Computed values

AlB2-type MgB2 in P6/mmm
functional: r2SCAN meta-GGA
a-axis thermal pressure coefficient at 300 K: 3.6 MPa/K
thermal pressure coefficient along the b axis at 300 K: 3.6 MPa/K
temperature derivative of thermal pressure in the c direction at 300 K: 4.0 MPa/K